Formula; Space group; Case; Functional; Remark; Result
BaGa2O4; Cc; n-type carriers; HSE06 with spin–orbit coupling; -; "highest power factor over relaxation time (300 K) 2.6 ×10¹⁰ W/(m K² s); highest power factor over relaxation time (600 K) 7.2 ×10¹⁰ W/(m K² s); highest power factor over relaxation time (900 K) 13 ×10¹⁰ W/(m K² s)"
Y3Rh3Ga8; Immm; -; r²SCAN; without LO-TO splitting; top optical phonon 241 cm-1
Ba4Ga2Al3; C2/m; -; r²SCAN; -; "magnetisation 0.041 T; spin polarisation at Fermi level 10 %"
ordered Ga0.25Al0.75N; Pmn21; (0 1 0) surface plane, outermost layer GaAlN2, subsurface Al2N2; r²SCAN; -; "filled surface states above valence top 0.36 eV; empty surface states below conduction bottom 0.85 eV; tensile surface stress averaged over directions -1.7 N/m"
TaAs; I41md; -; r²SCAN; -; "mean linear thermal expansion at 300 K 6.0 ppm/K; mean linear thermal expansion from 300 to 1000 K 6.4 ppm/K; fully quasi harmonic thermal expansion at 300 K 6.2 ppm/K; mean Gruneisen parameter at 300 K 1.50; thermal pressure at 300 K 3.3 MPa/K; zero point swelling 0.27 % of volume"
Tl5Ce2F12; C2/m; -; r2SCAN+U; -; site moments (Ce) 0.49 μB
Ta2Ni5Ir2Se; P4/nmm; no spin; r2SCAN+rVV10; -; energy of formation -0.43 eV/atom
Bi2CuSbSe5; Cmc21; -; r2SCAN+rVV10; -; "band centre from the valence band top (filled shells, Sb 5s) -8.63 eV; electrons per atom (filled shells, Sb 5p) 2.5; electrons per atom (filled shells, Se 4p) 4.6; band centre from the valence band top (filled shells, Se 4p) -3.04 eV"